According to HSE06 hybrid DFT, CaMgMn4O10 (Amm2, #38) (remark: not the ground state) has a computed electronic band gap of 1.94 eV. At the HSE06 hybrid DFT level, ordered Sr0.5Ca0.5Au2 (Immm, #71) shows a computed electronic band gap of 0.00 eV.